First-principles data

PET-MAD-S 1.6 (machine-learned potential) predicts that GaMg2 in P-62m has a conventional cell volume of 177.5 Å³ and a number of atoms in the cell of 9.

r²SCAN gives C14 Cr2Nb a volume of the unit cell of 165.8 Å³ and a number of atoms in the cell of 12.

PET-OMAD-S+D3(BJ) (machine-learned potential) predicts that β-MgCl2 in P-3m1 has a unit cell volume (3 atoms) of 62.81 Å³.

r²SCAN gives CoHo2Ge6 in Amm2 a unit cell volume (18 atoms) of 339.7 Å³ and a volume per atom of 18.87 Å³.